[r2SCAN+rVV10] GeLa5Te4 (space group I4/m, no. 87): shear modulus G = 31.0 GPa, elastic modulus = 79.3 GPa, Poisson ratio (ν) = 0.28, ρ_calc = 6.39 g/cm³, B = 59.6 GPa, universal anisotropy = 2.5
[r2SCAN] V5Se2S6 (space group C2/m): shear modulus G = 48.3 GPa, elastic modulus = 118 GPa, Poisson ratio (ν) = 0.22, ρ_calc = 4.23 g/cm³, B = 69.3 GPa, universal anisotropy = 0.31
[r2SCAN+U] magnesium chromium oxide (MgCr2O6) (space group Amm2, no. 38): shear modulus G = 21.4 GPa, elastic modulus = 58.1 GPa, Poisson ratio (ν) = 0.36, ρ_calc = 2.84 g/cm³, B = 63.0 GPa, universal anisotropy = 6.7
[r2SCAN+rVV10] copper gold tin telluride (CuAu2SnTe4) (space group I-42m, no. 121): shear modulus G = 14.7 GPa, elastic modulus = 40.8 GPa, Poisson ratio (ν) = 0.38, ρ_calc = 7.58 g/cm³, B = 58.5 GPa, universal anisotropy = 1.1
[r2SCAN] Ti7VN8 (space group Fm-3m): shear modulus G = 201 GPa, elastic modulus = 490 GPa, Poisson ratio (ν) = 0.22, ρ_calc = 5.48 g/cm³, B = 290 GPa, universal anisotropy = 0.10
[r2SCAN+rVV10] As2GeHgSn (space group Imma, no. 74): shear modulus G = 21 GPa, elastic modulus = 56 GPa
[r2SCAN] barium bismuth cobalt oxide (Ba2BiCoO6) (space group I4/mmm, no. 139): shear modulus G = 75 GPa, elastic modulus = 186 GPa
[r2SCAN] CCuNb2 MAX phase: shear modulus G = 49.2 GPa, elastic modulus = 136 GPa, Poisson ratio (ν) = 0.38, ρ_calc = 7.77 g/cm³, B = 188 GPa, universal anisotropy = 1.4
[r2SCAN+rVV10] BrCu6I5 (space group P3m1, no. 156): shear modulus G = 12 GPa, elastic modulus = 30 GPa
[r2SCAN+U] strontium tungsten fluoride (SrWF6) (space group P-1, no. 2): shear modulus G = 17.0 GPa, elastic modulus = 43.0 GPa, Poisson ratio (ν) = 0.27, ρ_calc = 5.15 g/cm³, B = 20.6 GPa, universal anisotropy = 14
[r2SCAN] Al3B7O12N2 (space group P3m1): shear modulus G = 168 GPa, elastic modulus = 413 GPa
[r2SCAN] ordered Mg0.5Hg0.5Sb (space group P2_1/c, no. 14): shear modulus G = 18 GPa, elastic modulus = 48 GPa
[r2SCAN] AuGeTe (space group Pmn21): shear modulus G = 12 GPa, elastic modulus = 31 GPa
[r2SCAN+rVV10] AsNP2Sr6 (space group P2_1/c, no. 14): shear modulus G = 19.6 GPa, elastic modulus = 51.2 GPa, Poisson ratio (ν) = 0.30, ρ_calc = 3.81 g/cm³, B = 42.8 GPa, universal anisotropy = 0.83
[r2SCAN] intermetallic ErPdCu4 (space group F-43m, no. 216): shear modulus G = 48 GPa, elastic modulus = 128 GPa
[r2SCAN+rVV10] yttrium palladium antimonide (Y6PdSb2) (space group P-62m, no. 189): shear modulus G = 37.9 GPa, elastic modulus = 95.6 GPa, Poisson ratio (ν) = 0.26, ρ_calc = 5.95 g/cm³, B = 66.8 GPa, universal anisotropy = 0.19
[r2SCAN] intermetallic Mg3CoRh2Sn3 (space group P-62m, no. 189): shear modulus G = 46.0 GPa, elastic modulus = 120 GPa, Poisson ratio (ν) = 0.31, ρ_calc = 7.33 g/cm³, B = 100 GPa, universal anisotropy = 0.21
[r2SCAN+U] ferrous aluminate (FeAl2O4) (space group I4_1/amd, no. 141): shear modulus G = 86 GPa, elastic modulus = 227 GPa; vs experiment: FeAl2O4 (hercynite, spinel, Fd-3m): shear modulus 84.5 GPa (single crystal, 298 K)
[r2SCAN+rVV10] NaTi5O4 (space group R3m): shear modulus G = 108 GPa, elastic modulus = 266 GPa
[r2SCAN] intermetallic MnFeRu2 (space group P4/mmm, no. 123): shear modulus G = 102 GPa, elastic modulus = 265 GPa, Poisson ratio (ν) = 0.30, ρ_calc = 9.83 g/cm³, B = 217 GPa, universal anisotropy = 1.5
[r2SCAN] intermetallic Sr4AuZn3 (space group Pmm2, no. 25): shear modulus G = 10.6 GPa, elastic modulus = 28.3 GPa, Poisson ratio (ν) = 0.34, ρ_calc = 5.00 g/cm³, B = 29.0 GPa, universal anisotropy = 0.51
[r2SCAN+rVV10] yttrium platinum telluride (Y5PtTe4) (space group I4/mmm, no. 139): shear modulus G = 35.8 GPa, elastic modulus = 91.7 GPa, Poisson ratio (ν) = 0.28, ρ_calc = 6.82 g/cm³, B = 69.2 GPa, universal anisotropy = 1.2
[r2SCAN] yttrium iron boride (YFeB2) (space group Pnma, no. 62): shear modulus G = 113 GPa, elastic modulus = 265 GPa, Poisson ratio (ν) = 0.17, ρ_calc = 5.84 g/cm³, B = 133 GPa, universal anisotropy = 0.20
[r2SCAN] yttrium iron silicide (YFe4Si) (space group Cmmm, no. 65): shear modulus G = 80.2 GPa, elastic modulus = 199 GPa, Poisson ratio (ν) = 0.24, ρ_calc = 6.46 g/cm³, B = 127 GPa, universal anisotropy = 0.07
[r2SCAN+rVV10] BaCuScSeTe2 (space group Cmcm, no. 63): shear modulus G = 31.0 GPa, elastic modulus = 77.2 GPa, Poisson ratio (ν) = 0.25, ρ_calc = 5.95 g/cm³, B = 50.6 GPa, universal anisotropy = 0.23
[r2SCAN] Sr2Sb2O2Se3 (space group C2/m): shear modulus G = 21.4 GPa, elastic modulus = 55.0 GPa, Poisson ratio (ν) = 0.28, ρ_calc = 5.30 g/cm³, B = 40.4 GPa, universal anisotropy = 1.1
[r2SCAN] HoZnIn (space group P63/mmc): shear modulus G = 49 GPa, elastic modulus = 121 GPa
[r2SCAN+rVV10] C13H13CuKN2O3S (space group P-1): shear modulus G = 6.3 GPa, elastic modulus = 16.6 GPa, Poisson ratio (ν) = 0.32, ρ_calc = 1.81 g/cm³, B = 14.2 GPa, universal anisotropy = 3.3
[r2SCAN] Ca2H3Br (space group P-3m1): shear modulus G = 29.1 GPa, elastic modulus = 71.8 GPa, Poisson ratio (ν) = 0.23, ρ_calc = 3.01 g/cm³, B = 44.7 GPa, universal anisotropy = 0.48
[r2SCAN+rVV10] strontium iridium tin nitride (Sr5IrSnN2) (space group P4/mmm, no. 123): shear modulus G = 30.4 GPa, elastic modulus = 76.3 GPa, Poisson ratio (ν) = 0.26, ρ_calc = 5.20 g/cm³, B = 51.6 GPa, universal anisotropy = 1.2
[r2SCAN] As3Be2Ge2P (space group C2, no. 5): shear modulus G = 61 GPa, elastic modulus = 147 GPa
[PBEsol] AuNaO8Sc2Zn4 (space group R-3m, no. 166): shear modulus G = 48 GPa, elastic modulus = 129 GPa